CrO2 in Pbcn was studied in r2SCAN+U, where its unit cell volume equals 225.6 Å³ and its number of atoms in the cell equals 24.
BiScS3 in P21/m was studied in DFT (PBEsol), where its unit cell volume equals 246.5 Å³, its number of atoms in the cell equals 10 and its volume per atom equals 24.65 Å³.
Within DFT (r2SCAN), rhombohedral KPtGa₂ in R-3m, No. 166 is found to have a unit cell volume (hexagonal axes, 12 atoms) of 293.2 Å³ and a volume per atom of 24.43 Å³.
Within CHGNet 0.3.0 (machine-learned potential), α-rhombohedral elemental boron is found to have a unit cell volume (hexagonal axes) of 263.1 Å³ and a number of atoms in the cell of 36.
tetragonal Mg₃TiPd₄ in P4/mmm, No. 123 was studied in HSEsol, where its unit cell volume equals 124.5 Å³ and its number of formula units Z equals 1.
CsRbAl2S4 in C2 was studied in r2SCAN-L, where its unit cell volume equals 468.4 Å³ and its number of atoms in the cell equals 16.
Within DFT (r2SCAN), tetragonal ScTiFe₂Co₄ in P4/mmm, No. 123 is found to have a unit cell volume (8 atoms) of 102.8 Å³.
orthorhombic GdTiMoO₆ in Pna2₁, No. 33 was studied in r2SCAN+U, where its unit cell volume equals 426.2 Å³, its number of formula units Z equals 4 and its volume per atom equals 11.84 Å³.